LDA gives CoAl2 (space group I4/mmm, tetragonal) a density of states within about 0.2 eV of the Fermi energy of 0.474 states/eV per atom, a mean Fermi velocity ⟨v_F⟩ of 3.309 10⁵ m/s, a G_Hill of 74.73 GPa, an isotropic Young's modulus in the Voigt–Reuss–Hill (VRH) scheme of 194.3 GPa, an elastic stiffness coefficient c11 of 199.2 GPa and an elastic stiffness coefficient c12 of 166.4 GPa.

r2SCAN+U predicts that LiLuMnO3 (space group Cmcm) has an O 2p electron count per atom (filled states) of 5.1 and a mean energy of the filled oxygen 2p states measured from the valence band edge of -3.24 eV.

r2SCAN predicts that Mg3Ag7Zn2 (space group I4/mmm, tetragonal) has a theoretical VBM–CBM gap of 0.00 eV.

r2SCAN predicts that AgBiMo2O8 (space group I-4, tetragonal) has a highest linear electro-optical (Pockels) coefficient of 9.36 pm/V, a maximum n³r of 120 pm/V and a highest n³r normalized by the relative permittivity in the field direction of 2.00 pm/V.

AM05+U gives wurtzite ZnTe (+2.4% biaxial strain in the (10-10) plane) (remark: doubtful) a mean high-frequency relative permittivity of 8.365 and a mean long-wavelength refractive index of 2.892. As measured, unstrained ZnTe (F-43m) has an electronic permittivity of 7.4 and a refractive index of 2.76 (at 1240 nm, 298 K).

r2SCAN predicts that Sr2Pd4InGe3 (space group P-4m2, tetragonal) has a Re ε_r at 633 nm wavelength of -13 and an imaginary part of the dielectric function at 633 nm of 12.

r2SCAN+rVV10 predicts that Li2PoBr6 (space group P-31m, trigonal) has a DOS effective mass m_d* of the conduction band of 1.4 mₑ, an effective conduction band density of states (300 K) of 4e+19 per cm³, a gap to the next-higher conduction band of 0.06 eV, a hole mass of 2.0 mₑ, a hole DOS mass m_dh of 4.2 mₑ and a valence-band effective DOS at 300 K of 2.2e+20 per cm³.

r2SCAN+rVV10 gives Sr2NiZn (space group R3m, rhombohedral) a luminous transmittance of a 10 nm thick film of 43 %, a spectral width of the hyperbolic regime of 0.00 eV and a mean ε2 over 800–2500 nm (interband only, no Drude term) of 25.